According to PBEsol, Al1 Cu1 Te2 (Pmm2, No. 25) has a cell volume V of 107.6 Å³, a number of atoms in the cell of 4 and a volume per atom of 26.90 Å³. According to PBE0, In1 Rb1 S2 (C2/c, No. 15) has a unit cell volume of 1944 Å³, a number of formula units Z of 16 and a volume per atom of 30.38 Å³. At the LDA level, Ga1 Sc2 Si2 (P4/mbm, No. 127) shows a cell volume of 164.8 Å³ and a number of atoms in the cell of 10. According to r2SCAN, Mn1 Pt5 Sc2 Ti2 (Cmcm, No. 63) has a unit-cell volume of 673.6 Å³ and a number of formula units Z of 4. At the MS-B86bl level, MgScSn2 (P4/mmm) shows a conventional cell volume (4 atoms) of 91.80 Å³. According to PET-MAD-S 1.6 (machine-learned potential), Ga1 In1 O3 (R3c, No. 161) has a conventional cell volume (hexagonal axes) of 329.5 Å³ and a number of formula units Z of 6. According to r2SCAN, Co1 P1 W1 (Pnma, No. 62) has a unit cell volume of 143.5 Å³, a number of formula units Z of 4 and a volume per atom of 11.96 Å³. At the r2SCAN+rVV10 level, At3 P1 Zn3 (Pm, No. 6) shows a cell volume of 217.1 Å³, a number of formula units Z of 1 and a volume per atom of 31.02 Å³. According to PBEsol, TiS (Fm-3m) has a unit cell volume (Z = 4) of 117.8 Å³ and a volume per atom of 14.72 Å³. According to MEAM (force field), Fe3Ni5 (R-3m) has a cell volume (hexagonal axes) of 272.1 Å³ and a number of formula units Z of 3. At the rSCAN level, Ag2 Ga1 (P-62m, No. 189) shows a volume of the unit cell of 150.3 Å³ and a number of atoms in the cell of 9. According to r2SCAN+rVV10, TlBF4 (C2/c) has a cell volume (24 atoms) of 343.9 Å³. According to PET-OMat-S (machine-learned potential), Cs2SnPbI6 (P4/m) has a volume of the unit cell of 497.5 Å³, a number of formula units Z of 1 and a volume per atom of 49.75 Å³. At the PET-MAD-S 1.6+D3(BJ) (machine-learned potential) level, layered LiRhO2 shows a unit cell volume (hexagonal axes) of 109.9 Å³ and a number of formula units Z of 3. At the PBE level, Co1 Ga1 Sm1 (Pnma, No. 62) shows a unit-cell volume of 256.7 Å³ and a number of atoms in the cell of 12. At the PET-OMat-S (machine-learned potential) level, Hg1 Pb1 S1 Se1 (P3m1, No. 156) shows a unit cell volume (Z = 1) of 132.6 Å³.